Computed values

AgZn7Al4 (P-3m1)
functional: DFT-r2SCAN
total spin moment: 0.00 μB per formula unit